| Crystal | Symmetry | Functional | Result |
|---|---|---|---|
| ZrVN2Cl | F222 | SevenNet-l3i5 (machine-learned potential) | unit cell volume 304.3 Å³; number of formula units Z 4; volume per atom 15.22 Å³ |
| SnNbSr2O6 | P4/mmm | CHGNet 0.3.0 (machine-learned potential) | volume of the conventional unit cell (10 atoms) 138.0 Å³ |